Computed values

compound; space group; case; functional; remark; E_surf [J/m^2]; measured
hexagonal WC(0001) surface; -; another termination; DFT (r2SCAN); -; 4.99; WC (P-6m2): mean surface energy = 2.8 J/m²
RhHo2Si3(11-22) surface; P63/mmc; -; DFT (r2SCAN); -; 1.52; -
Cu2As; P4/nmm; (111) surface; DFT-PBE; -; 0.67; -
AlIn2P2Sb(100) surface; Imm2; d_slab = 8.4 Å; PET-OMat-S (machine-learned potential); -; 0.49; -
Cu3Sb4S8(001) surface; Pm; -; DFT-PBE; -; 0.13; -
SnNiLaH(001) surface; Pnma; treated as non-magnetic; r2SCAN+rVV10; -; 1.18; -
W2Ta(001) surface; Fmmm; d_slab = 13.5 Å; PET-OMat-S (machine-learned potential); -; 3.20; -
Hf3SnB; Pm-3m; (100) surface; r2SCAN+rVV10; -; 1.87; -
chalcopyrite InLiTe2(110) surface; -; d_slab = 9.2 Å; DFT (r2SCAN); doubtful: it includes the strain energy of another functional's geometry; 0.33; -
ordered W0.5Mo0.5Si2(100) surface; C2/m; d_slab = 11.7 Å; DFT-PBEsol; -; 2.73; -
loellingite FeAs2(010) surface; -; d_slab = 8.8 Å; rSCAN; doubtful: it includes the strain energy of another functional's geometry; 1.41; -
PtSrGe3(103) surface; I4mm; -; r2SCAN+rVV10; -; 1.08; -
HgZn2S2Se; Imm2; (100) surface, 5.9 Å film; PET-OMAD-S (machine-learned potential); -; 0.38; -